DFT results

Mg3Cu8Sn in R3m
functional: DFT-r2SCAN
avg. Bader vol. (Mg): 6.1 Å³
avg. Bader vol. (Cu): 16.1 Å³
avg. Bader vol. (Sn): 22.6 Å³

monoclinic Ag2 Ga2 S3 Se1 in #5
functional: r2SCAN + spin-orbit coupling
thermoelectric power of the undoped crystal along its lowest-resistivity direction at 900 K: -592 μV K⁻¹
undoped Seebeck coefficient along the second-best conducting direction at 900 K: -620 μV K⁻¹
thermoelectric power of the undoped crystal along its least conducting principal axis at 900 K: -647 μV K⁻¹

monoclinic vanadium tetraphosphide in #15, -0.8% biaxial strain in the (100) plane
functional: DFT-PBEsol
lowest zone-centre optic mode frequency (negative when imaginary): 152.0 cm-1

monoclinic Mo1 Pt2 Rh2 in #12
functional: DFT-r2SCAN
average Bader charge of Mo: 1.15 e
average Bader charge of Rh: -0.10 e
average Bader charge of Pt: -0.48 e

orthorhombic Ru1 W1 in #51
functional: vdW-DF3-opt1
atomic volume: 14.7 Å³ per atom

orthorhombic Sb1 Sc1 Te3 in #62, positive charge carriers (holes)
functional: HSE06 + spin-orbit coupling
absolute Seebeck coefficient S(T = 300 K) at doping level N = 1e+18 cm⁻³: 494 μV K⁻¹
absolute Seebeck coefficient S(T = 300 K) at doping level N = 1e+19 cm⁻³: 300 μV K⁻¹
absolute Seebeck coefficient S(T = 300 K) at doping level N = 1e+20 cm⁻³: 140 μV K⁻¹
absolute Seebeck coefficient S(T = 300 K) at doping level N = 1e+21 cm⁻³: 25 μV K⁻¹

Be2Zn4Se2TeS3 in Cm
functional: DFT-HSE06
calculated energy gap: 2.65 eV

rhombohedral Cd1 Pb1 Se2 in #166
functional: DFT-PBEsol
calculated energy gap: 0.28 eV

aluminium nitride, Al vacancy defect (VAl)
functional: r2SCAN with HSE06 band edges
unpaired electron count at charge -2: 1
unpaired electron count at charge -3: 0.00

tetragonal Ag1 In3 P2 Se2 in #115, (001) facet
functional: r2SCAN+rVV10
remark: may be polar
specific surface energy: 1.00 J/m²

tetragonal Ce1 Pd2 Si2 in #139, (100) facet, 6.2 Å film
functional: DFT-r2SCAN
remark: doubtful
work function Φ: 3.94 eV

tetragonal Ge1 O4 Ti1 in #119
functional: DFT-r2SCAN
remark: signs depend on the cell's orientation
ionic contribution to the Pockels coefficient r51: 6.06 pm/V
ionic contribution to the Pockels coefficient r13: 2.70 pm/V

Bi2AsS2 in C2/m
functional: PBEsol0
calculated energy gap: 1.27 eV

monoclinic Ba3 Br1 O2 in #11
functional: r2SCAN+rVV10
EFG tensor eigenvalue Vzz for Br: 2.40 ×10²¹ V/m²
η of the EFG at Br: 0.05
magnitude of CQ(Br): 17.9 MHz
maximum bromine nuclear quadrupole resonance (NQR) frequency: 8.95 MHz

trigonal C1 F2 N2 Sr2 in #164, (01-11) facet
functional: DFT-r2SCAN
specific surface energy: 0.41 J/m²

triclinic Ca4 N4 Ta1 in #2, at 300 K
functional: DFT-r2SCAN
κph: 4.9 W/(m·K)
lattice thermal conductivity κl in the absence of isotopic disorder: 4.9 W/(m·K)
polycrystalline lattice thermal conductivity (100 nm grain size): 3.3 W/(m·K)
phonon thermal diffusivity Dph: 2.4 mm²/s
constant-volume heat capacity: 2.05 MJ/(m³ K)
heat-capacity-weighted anharmonic linewidth (% of frequency): 2.0

monoclinic Al1 Ga3 In1 Sb5 in #8
functional: DFT-r2SCAN
average distance between Al and its 4 nearest neighbours: 2.682 Å
average distance between Ga and its 4 nearest neighbours: 2.667 Å

monoclinic Cu2 S3 Se1 Si1 Zn1 in #8
functional: r2SCAN + spin-orbit coupling
undoped Seebeck coefficient at 900 K in the density-of-states scattering model: -781 μV K⁻¹

tetragonal Au3 In1 in #139
functional: DFT-r2SCAN
CIELAB lightness: 89
CIELAB a*: 0.00
CIELAB b* (+ yellow, − blue): 6
C* value in CIELAB color space: 6

orthorhombic Co1 Si2 Zr1 in #71, Hf replacing Zr (HfZr) (14-fold site), 1 in 8
functional: TM
remark: doubtful: it includes the strain energy of another functional's geometry
energy of substitution: 0.35 eV

tetragonal Be1 Hg3 S4 in #121
functional: r2SCAN + spin-orbit coupling
remark: The undoped crystal's own electrons and holes change the coefficient by 10 μV/K or more up to 10¹⁸ per cm³ at 900 K, and the second set's often at heavier doping and lower temperature too. Those values hang on the gap, and on giving electrons and holes the same relaxation time. r2SCAN usually makes a gap too narrow. HSE06 gives these bands a gap of 1.38 eV
undoped electrical conductivity over relaxation time along the a axis at 600 K: 0.0027 ×10¹⁸ per Ω m s
undoped electrical conductivity over relaxation time along the a axis at 900 K: 0.066 ×10¹⁸ per Ω m s
intrinsic electrical conductivity in the c direction divided by the relaxation time at 600 K: 0.0024 ×10¹⁸ per Ω m s
intrinsic electrical conductivity in the c direction divided by the relaxation time at 900 K: 0.059 ×10¹⁸ per Ω m s

LaRhN in P42/mmc
functional: DFT-r2SCAN
electron occupation of the 5d subshell per lanthanum atom: 1.7
centroid of the occupied La 5d PDOS (EF = 0): -2.93 eV
electron occupation of the 4f subshell per lanthanum atom: 0.2
centroid of the occupied La 4f PDOS (EF = 0): -2.26 eV
electron occupation of the 4d subshell per rhodium atom: 7.9
centroid of the occupied Rh 4d PDOS (EF = 0): -2.71 eV

triclinic Bi1 Ir1 O5 Y1 in #2
functional: r2SCAN+rVV10
D_calc: 9.16 g cm⁻³
energy above the lowest-energy combination of other phases: 33 meV atom⁻¹
E_coh per atom: 5.60 eV per atom

WMo2Te6 in P-6m2
functional: r2SCAN+rVV10 shifted to the HSE06 gap
n∞: 3.76
optical permittivity ε_opt: 14.1
optical constant n at 589 nm: 4.76
birefringence Δn at long wavelengths: 0.826
Δn at 589 nm: 1.429
direct-transition absorption onset at α = 1 × 10⁴ cm⁻¹: 1.44 eV

tetragonal Hf1 N2 Sc1 in #123
functional: DFT-PBEsol
atomic volume: 11.2 Å³ per atom

monoclinic Ge1 Rb2 S3 in #12
functional: r2SCAN+rVV10
m*_DOS (electrons): 1.3 m0
conduction band effective density of states Nc at room temperature: 3.5e+19 per cm³
spacing of the two lowest CBs: 0.68 eV
effective hole mass: 3.1 m0
valence band DOS mass: 3.0 m0
NV (300 K): 1.3e+20 per cm³

tetragonal Ni3P (110)/C15 ScNi2 (111) stack
functional: r2SCAN+rVV10
W_sep: 3.54 J/m²
shortest film–substrate distance: 2.21 Å
V_CPD: 1.09 eV

starkeyite (MgSO4·4H2O)
functional: r2SCAN+rVV10
average Bader charge of Mg: 1.78 e
average Bader charge of H: 0.64 e
average Bader charge of S: 4.08 e
average Bader charge of O: -1.37 e

orthorhombic As1 Co1 In1 in #31
functional: DFT-r2SCAN
dip position in the reflection spectrum: 500 nm
reflectance at the local minimum of the reflection spectrum: 52 %

orthorhombic Ga4 Se3 in #58
functional: DFT-HSE06
calculated energy gap: 1.21 eV

monoclinic B4 Ba5 F2 O12 Zn2 in #15
functional: DFT-r2SCAN
phonon free energy at 50 K: 76 meV atom⁻¹
phonon free energy at 100 K: 74 meV atom⁻¹
phonon free energy at 200 K: 61 meV atom⁻¹
phonon free energy at 298 K: 41 meV atom⁻¹
phonon free energy at 600 K: -56 meV atom⁻¹
phonon free energy at 1000 K: -237 meV atom⁻¹

SnSe/HfS3 vdW heterojunction
functional: r2SCAN+rVV10 with HSE06 band edges
remark: unreliable, as it has next to no gap
conduction band discontinuity ΔEc (positive if higher in SnSe): 1.39 eV